Simulation summary

CoCuB2O5 (space group C2/c) by PET-OMat, harmonic, on a structure that the potential relaxed and DFT didn't → upper edge divided by lower edge of the lowest-frequency gap in the phonon spectrum computed with a machine-learning force field (1 without a gap) 1.03, MLIP zero-point energy E<sub>ZPE</sub> 95.8 meV/atom, MLIP vibrational entropy S<sub>vib</sub> at 298 K 137.7 J/(mol K)
WRh<sub>5</sub>Pt<sub>6</sub> (space group No. 71) by r2SCAN → distance to the convex hull 41 meV/atom, atomization energy per atom 5.91 eV atom⁻¹, density of states at the Fermi energy 1.18 per eV per atom, unenhanced Sommerfeld coefficient γ 33.2 mJ/(mol K²), density 17.68 g/cm³, formation energy E<sub>f</sub> calculated with spin–orbit coupling (SOC) -0.137 eV atom⁻¹
Ni<sub>4</sub>In<sub>3</sub>Ga<sub>2</sub> (space group No. 12) by r2SCAN → distance to the convex hull 107 meV/atom, atomization energy per atom 3.69 eV atom⁻¹, density of states at the Fermi energy 0.39 per eV per atom, unenhanced Sommerfeld coefficient γ 8.19 mJ/(mol K²), density 8.43 g/cm³
V<sub>12</sub>FePt<sub>3</sub> (space group No. 47) by r2SCAN → distance to the convex hull 20 meV/atom, atomization energy per atom 5.25 eV atom⁻¹, density of states at the Fermi energy 0.85 per eV per atom, unenhanced Sommerfeld coefficient γ 31.8 mJ/(mol K²), density 9.66 g/cm³, formation energy E<sub>f</sub> calculated with spin–orbit coupling (SOC) -0.401 eV atom⁻¹
Ba4TiP4 (space group P-43n) by r2SCAN+rVV10 → Cv (T = 50 K) 89.1 J/(mol K), Cv (T = 100 K) 152.1 J/(mol K), Cv (T = 200 K) 197.1 J/(mol K), Cv (T = 298 K) 210.6 J/(mol K), Cv (T = 600 K) 220.5 J/(mol K), Cv (T = 1000 K) 223.2 J/(mol K)
mitrofanovite Pt<sub>3</sub>Te<sub>4</sub> by r2SCAN+rVV10, harmonic → max. phonon freq. (r2SCAN) 181 cm^-1, S<sub>vib</sub>(298 K, r2SCAN) 278.6 J/(mol K), largest imaginary phonon frequency from dispersion-corrected r2SCAN (given as negative, 0 if none) 0 cm^-1
melt-quenched amorphous Fe<sub>0.8</sub>B<sub>0.12</sub>Si<sub>0.08</sub> by r2SCAN (remark: a learned potential made the glass) → vibrational entropy S<sub>vib</sub> at 300 K 3.10 k_B per atom, zero-point vibrational energy 46.3 meV/atom
BaAuF<sub>6</sub> (space group No. 2) by r2SCAN → Cv (T = 50 K) 48.8 J/(mol K), Cv (T = 100 K) 100.0 J/(mol K), Cv (T = 200 K) 152.0 J/(mol K), Cv (T = 298 K) 172.8 J/(mol K), Cv (T = 600 K) 192.0 J/(mol K), Cv (T = 1000 K) 196.8 J/(mol K)